Simulation summary

ZrSnS4 in P1 by TASK -> theoretical widest band gap in the vicinity of the Fermi level 0.833 eV, theoretical energy of the lowest unoccupied state relative to the highest occupied state 0.833 eV
Ta10Al6B in P-31m, #162 by r2SCAN -> V_zz(Al) -2.14 ×10²¹ V/m², asymmetry parameter of the electric field gradient at Al 0.87, Al quadrupolar coupling constant C_Q (absolute value) 7.57 MHz, highest NQR transition frequency for Al 2.05 MHz, V_zz(B) -0.24 ×10²¹ V/m², asymmetry parameter of the electric field gradient at B 0.00
Li2RhPtCd2In2 in P-4m2 by r2SCAN -> ħω_p 6.77 eV, rms Fermi velocity ⟨v_F²⟩^(1/2) 9.43 ×10⁵ m/s, electrical resistivity times electron MFP 10.5 ×10⁻¹⁶ Ω m², lowest Drude plasma frequency 6.55 eV, max. plasma freq. 6.88 eV, resistivity scaling figure of merit ρλ for the best axis 10.1 ×10⁻¹⁶ Ω m²
mercuric oxide in P3_221, #154, +1% uniaxial strain along [11-20] by r2SCAN+D3(BJ) -> electron band mass 2.16 m_e
HfSiS in P4/nmm, #129 by r2SCAN -> average Bader charge of Hf 1.85 e, average Bader charge of Si -0.63 e, average Bader charge of S -1.22 e
K2NaAlF6 in Fm-3m by r2SCAN -> dω/dP of the highest-frequency phonon 9.6 cm-1/GPa, γ_i of the highest-frequency mode 0.88, lowest Grüneisen parameter among modes from 50 cm-1 upward 0.5, bulk modulus 54 GPa
Ba2CuNpS5 in Cmc21 by r2SCAN+rVV10 shifted to the HSE06 gap -> refractive index along the a axis at 589 nm 2.52, n (E ∥ b, λ = 589 nm) 2.33, refractive index along the c axis at 589 nm 2.22
InGa3N4 in P3m1 by r2SCAN + spin-orbit coupling (remark: The undoped crystal's own electrons and holes change the coefficient by 10 μV/K or more up to 10¹⁸ per cm³ at 900 K, and the second set's often at heavier doping and lower temperature too. Those values hang on the gap, and on giving electrons and holes the same relaxation time. r2SCAN usually makes a gap too narrow. HSE06 gives these bands a gap of 1.85 eV) -> Seebeck coefficient along a at zero doping and T = 600 K -623 μV/K, Seebeck coefficient along a at zero doping and T = 900 K -399 μV/K, thermopower S (undoped, c direction, 600 K) -907 μV/K, thermopower S (undoped, c direction, 900 K) -620 μV/K
InTaSe4 in P2/c, #13 by mBEEF -> D(E) averaged from about 0.4 eV below to about 0.4 eV above E_F 0.132 states/eV per atom
Mo3C2 in R-3c by r2SCAN -> density ρ 8.86 g cm⁻³, decomposition energy ΔE_d (compound minus competing phases) 75 meV atom⁻¹, E_coh per atom 6.49 eV atom⁻¹, electronic DOS g(E_F) 0.75 per eV per atom
strontium bromide in Pnma, #62, (101) surface, a half-occupied layer of Br termination above Sr by r2SCAN+rVV10 -> E_surf 0.25 J m-2
MnVO3-I by r2SCAN+U -> manganese phonon band centre 194 cm^-1, vanadium phonon band centre 312 cm^-1, oxygen phonon band centre 430 cm^-1
Zr2Ru3Sb2 in R3m by r2SCAN -> mean force-constant self-term for Zr 196 N/m, mean force-constant self-term for Ru 193 N/m, mean force-constant self-term for Sb 184 N/m
MgSnGe2Cl8 in P-1 by r2SCAN+rVV10 -> distance between the nearest germanium and chlorine atoms 2.36 Å, distance between the nearest magnesium and chlorine atoms 2.46 Å, distance between the nearest tin and chlorine atoms 2.80 Å
MgHfN2 in Pnma, #62 by PET-MAD-S 1.6 (machine-learned potential) -> average lattice thermal conductivity at 300 K 23.59 W/(m K), Tr(κ_L)/3 at 300 K with zero isotopic mass variance 23.96 W/(m K)
GaAlP2 in P-4m2, #115, Si(Ga) center by HSE06 -> (+/0) thermodynamic transition level above the valence band edge 2.22 eV, (+/0) thermodynamic transition level below the conduction band edge 0.07 eV
amorphous 53.8Al2O3·18.5ZrO2·16.9BaO·10.8SiO2 by r2SCAN+rVV10 (remark: a learned potential made the glass; this method failed its lab check; its conductivities tend to be low) -> vibrational thermal conductivity at 100 K in the Allen–Feldman model 0.418 W/(m K), vibrational thermal conductivity at 150 K in the Allen–Feldman model 0.623 W/(m K), vibrational thermal conductivity at 200 K in the Allen–Feldman model 0.776 W/(m K), vibrational thermal conductivity at 250 K in the Allen–Feldman model 0.888 W/(m K), vibrational thermal conductivity at 400 K in the Allen–Feldman model 1.08 W/(m K), vibrational thermal conductivity at 500 K in the Allen–Feldman model 1.14 W/(m K)
Dy3CuGeSe7 in P6_3, #173, Va(Cu) center, in the growth that favours it most by r2SCAN with HSE06 band edges (remark: further charges may be stable) -> defect formation energy at the valence band maximum (q = +1) 1.16 eV, defect formation energy at the valence band maximum (q = 0) 1.16 eV, defect formation energy at the valence band maximum (q = -1) 1.39 eV
film of cubic Cu (100) on rhombohedral KYS2 (10-11) by r2SCAN+rVV10 -> shortest nearest-neighbour distance across the interface 2.30 Å, interfacial dipole 2.06 eV
CsCl-type potassium bromide by r2SCAN+rVV10 -> C11 49.1 GPa, C12 7.2 GPa, C44 8.0 GPa
dolomite-type SrSn(BO3)2 by r2SCAN -> highest polar LO phonon frequency 1392 cm^-1
CaYCuSe3 in Cmcm by r2SCAN + spin-orbit coupling -> Seebeck coefficient at zero doping and 600 K with 1/τ(E) ∝ DOS(E) -468 μV/K, Seebeck coefficient at zero doping and 900 K with 1/τ(E) ∝ DOS(E) -457 μV/K
film of orthorhombic Rh2O3 (100) on rhombohedral Fe2O3 (01-12) by r2SCAN+rVV10 -> interfacial work of separation 3.19 J m-2, shortest nearest-neighbour distance across the interface 1.99 Å, interfacial dipole -0.41 eV
SrNiPd2Ga4 in R-3m by r2SCAN -> volume 17.9 A^3/atom
Ca3Ni4Ge2 in C2/m by r2SCAN -> Im ε_inter at ħω = 0.5 eV 33, Im ε_inter at ħω = 0.75 eV 38, Im ε_inter at ħω = 1 eV 28, Im ε_inter at ħω = 1.25 eV 20, Im ε_inter at ħω = 1.5 eV 16, Im ε_inter at ħω = 2 eV 12
junction between InAs0.5P0.5 and In0.5Al0.5As, pseudomorphic on InAs(001) by HSE06 + spin-orbit coupling -> conduction-band offset (In0.5Al0.5As minus InAs0.5P0.5) 0.395 eV, valence-band offset (InAs0.5P0.5 minus In0.5Al0.5As) -0.020 eV, theoretical band gap E_g of InAs0.5P0.5 0.652 eV, theoretical band gap E_g of In0.5Al0.5As 1.027 eV
ScMoF6 in Fm-3m, #225 by r2SCAN+U -> Curie–Weiss temperature -15 K
KAl23O34 in Amm2, #38 by HSE06 (remark: without LO-TO splitting) -> highest optical phonon frequency at Γ 1066 cm^-1
MgP3O9 in Cc, #9 by r2SCAN shifted to the HSE06 gap -> n(0) 2.14, optical permittivity ε_opt 4.60, Δn(λ → ∞) 1.145, birefringence at a wavelength of 589 nm 1.123, energy at which direct absorption first reaches 1 per micrometre 1.31 eV, theoretical onset energy in excess of the band gap E_g 0.05 eV
pyrite-type magnesium ditelluride in Pa-3, #205 by r2SCAN+rVV10 -> phonon contribution to the Helmholtz free energy (T = 50 K) 24 meV atom⁻¹, phonon contribution to the Helmholtz free energy (T = 100 K) 18 meV atom⁻¹, phonon contribution to the Helmholtz free energy (T = 200 K) -7 meV atom⁻¹, phonon contribution to the Helmholtz free energy (T = 298 K) -43 meV atom⁻¹, phonon contribution to the Helmholtz free energy (T = 600 K) -197 meV atom⁻¹, phonon contribution to the Helmholtz free energy (T = 1000 K) -461 meV atom⁻¹
Ba2MgMo4O10(SeO3)4 in P1, #1 by r2SCAN+U shifted to the HSE06 gap -> refractive index n for 589 nm light polarised at 42° to the c axis 2.11, index of refraction at 589 nm along a principal axis tilted 15° from b 2.12, 589 nm refractive index along an indicatrix axis inclined at 10° to a 2.16
TlBiO3 in R3c, #161 by r2SCAN -> formation energy from the elements -1.00 eV atom⁻¹